## Hf5TaC6 [C2/m, No. 12], Pd at infinite dilution
r²SCAN results
remark: it replaces C; with a chemical potential of -1.38 eV for the replaced atom
heat of solution from its element: 2.72 eV

## CaMnBi2 [P4/nmm, No. 129], As at infinite dilution
r2SCAN+rVV10 results
remark: it replaces Bi; with a chemical potential of -0.12 eV for the replaced atom
heat of solution from its element: -0.94 eV